Simulation summary

r2SCAN meta-GGA predicts that La3Ru3Zn8 (Immm) has an elastic constant (C44) of 12.7 GPa, an elastic constant (C55) of 33.4 GPa and an elastic constant (C66) of 40.2 GPa.

MACE-MPA-0 (machine-learned potential) predicts that TiPdNiGa (F-43m) has an energy of formation of -0.56 eV/atom.

r2SCAN meta-GGA predicts that Ca7Mg3 (C2/m) has an elastic constant (C44) of 13.1 GPa, an elastic constant (C55) of 6.6 GPa, an elastic constant (C66) of 14.8 GPa, an elastic constant (C15) of 5.2 GPa, an elastic constant (C25) of 1.1 GPa and an elastic constant (C35) of -4.0 GPa.

r²SCAN+rVV10 predicts that InTe (C2/m) has an elastic constant (C44) of 16.9 GPa, an elastic constant (C55) of 27.3 GPa, an elastic constant (C66) of 23.1 GPa, an elastic constant (C15) of 4.4 GPa, an elastic constant (C25) of -14.3 GPa and an elastic constant (C35) of 5.1 GPa.

r2SCAN meta-GGA gives ordered Ba1.5Ca0.5LaNbO6 (Pm) (remark: doubtful) a mean electron mass of 1.09 m_e.

r2SCAN meta-GGA gives CaMgGe (Pnma) a mean phonon frequency of 173 cm-1, a Debye temperature of the mean phonon frequency of 331 K, a widest phonon gap of 0 cm-1, a zero point energy of 32.1 meV/atom and an isochoric specific heat at 298 K of 0.513 J/(g K).

r2SCAN meta-GGA predicts that Cu2Ti3O8 (C2/m) has an electron density of states mass of 8.2 m_e, an effective density of conduction states at 300 K of 5.9e+20 per cm³, a distance to the next conduction band of its spin of 1.20 eV, a hole mass of 6.1 m_e, a hole density of states mass of 7.0 m_e and an effective density of valence states at 300 K of 4.6e+20 per cm³.

PBEsol+DMFT predicts that MgCoO2 (P4/mmm) (remark: not the ground state) has a largest lasting moment of a d shell in the paramagnet of 2.863 μB and a largest instantaneous moment of a d shell of 2.885 μB.